Ba₂AgInO₄ (P4/mmm) | AMSET without the carriers' screening of phonons (r2SCAN's bands fitted to HSE06's, with spin-orbit coupling) | share of polar phonons in the pure crystal's scattering of holes at 600 K: 97 % | ratio of the best axis's peak power factor with holes at 600 K by AMSET to the worst axis's at that doping: 105.5 | peak power factor with holes at 600 K by AMSET along the best axis: 3.3 μW/(cm K²) | conductivity with 10¹⁹ holes per cm³ at 600 K by AMSET: 8 S/cm | mobility with 10¹⁹ holes per cm³ at 600 K by AMSET: 5 cm²/(V s)